* Al2PAs [Pmn21]: PET-OMat-S+D3(BJ) (machine-learned potential) cell volume (8 atoms) 171.6 Å³, volume per atom 21.45 Å³
* magnesium hafnate [R3c, rhombohedral]: DFT (r2SCAN) cell volume (hexagonal axes) 340.8 Å³, number of formula units Z 6